Calculated properties

LDA run on In₃GaPAs₃ (P3m1, No. 156) finished: unit cell volume = 203.5 Å³, number of atoms in the cell = 8